SrO3 in Aea2
functional: an optimally tuned hybrid (PBE-based, with a spin-orbit correction)
calculated excess of the least direct gap over the band gap, by the optimally tuned hybrid: 0.00 eV

ordered GaTe0.5S0.5 in P3m1
functional: an optimally tuned hybrid (PBE-based, with a spin-orbit correction)
calculated excess of the least direct gap over the band gap, by the optimally tuned hybrid: 1.10 eV

HfTiS6 in P-1
functional: an optimally tuned hybrid (PBE-based, with a spin-orbit correction)
calculated excess of the least direct gap over the band gap, by the optimally tuned hybrid: 0.02 eV

Al2TeSe2 in I41md
functional: an optimally tuned hybrid (PBE-based, with a spin-orbit correction)
calculated excess of the least direct gap over the band gap, by the optimally tuned hybrid: 0.07 eV

Sm3Si6N11 in P4bm
functional: an optimally tuned hybrid (PBE-based)
remark: 4f levels left out
calculated excess of the least direct gap over the band gap, by the optimally tuned hybrid: 0.01 eV
tuned share of exact exchange at short range: 25.6 %
spread of the Wannier function that it's tuned on: 1.41 Å²

Ga2TeSe2 in I41md
functional: an optimally tuned hybrid (PBE-based, with a spin-orbit correction)
calculated excess of the least direct gap over the band gap, by the optimally tuned hybrid: 0.10 eV